First-principles data

formula, space group, theory, result
ScB4N5, R3m, PBEsol, "volume of the unit cell (hexagonal axes, 30 atoms) 214.9 Å³"
HgMg₂Se₃, Imm2, RPBE, volume of the unit cell (12 atoms) 355.0 Å³
Ti₃Sn, Pm-3m, PET-OMat-S (machine-learned potential), cell volume V 71.92 Å³; number of atoms in the cell 4; volume per atom 17.98 Å³
YPd₂Pt, P4/mmm, r²SCAN, volume of the conventional unit cell 68.72 Å³; number of formula units Z 1
Mg₂ZnAs₂, I-42d, r2SCAN+rVV10, unit cell volume (20 atoms) 447.0 Å³
PrNiAs₂, P4/nmm, PBEsol, volume of the unit cell (8 atoms) 153.7 Å³
Au₂In₂PdSb, R3m, PET-OMat-S (machine-learned potential), unit-cell volume (hexagonal axes) 424.4 Å³; number of formula units Z 3
BaGa₂Sb₂O₇, R32, r²SCAN, unit cell volume (hexagonal axes) 651.2 Å³; number of formula units Z 3
ScAlN2, P4/mmm, r2SCAN+D3(BJ)-ATM, volume of the conventional unit cell 39.75 Å³; number of formula units Z 1
Y₂AlSc₄N₇, C2/m, PET-OMAD-S (machine-learned potential), cell volume V (28 atoms) 328.2 Å³
TiHfCN, P4/mmm, PET-OMAD-S (machine-learned potential), volume of the unit cell 42.97 Å³; number of atoms in the cell 4
BaZnVF7, P21/c, r2SCAN+U, conventional cell volume (Z = 4) 527.6 Å³
Cu₃Al, Pmmn, PBEsol, unit cell volume 95.85 Å³; number of atoms in the cell 8
TiCuRhGa, F-43m, r²SCAN, unit cell volume 220.7 Å³; number of formula units Z 4; volume per atom 13.79 Å³
Na₂SnGe₂O₇, P-1, r²SCAN, unit-cell volume (Z = 2) 309.6 Å³; volume per atom 12.90 Å³
ordered Pt₂Ge₀.₅Si₀.₅, P-6m2, MACE-MPA-0 (machine-learned potential), cell volume (6 atoms) 91.78 Å³
In3AlN4, Cm, PET-OMat-S+D3(BJ) (machine-learned potential), cell volume V 228.3 Å³; number of formula units Z 2
ordered PdGe₀.₂₅Si₀.₇₅, Pm, PET-OMat-S (machine-learned potential), cell volume 123.7 Å³; number of atoms in the cell 8; volume per atom 15.46 Å³
InGe₃N₅, Cc, r²SCAN, unit cell volume (36 atoms) 479.2 Å³
Sn2SSe3, P3m1, LDA, cell volume V (6 atoms) 142.2 Å³; volume per atom 23.70 Å³
MoSeS, Pnma, r2SCAN+D4, volume of the conventional unit cell (Z = 4) 235.4 Å³; volume per atom 19.62 Å³
Ba₃TcN₃, P6₃/m, r2SCAN+rVV10, conventional cell volume (Z = 2) 325.4 Å³; volume per atom 23.24 Å³
periclase (MgO), -, SevenNet-0 (machine-learned potential), cell volume 77.02 Å³; number of atoms in the cell 8
MoSeTe, P-6m2, PBE+D3(BJ), cell volume V 130.9 Å³; number of formula units Z 2; volume per atom 21.82 Å³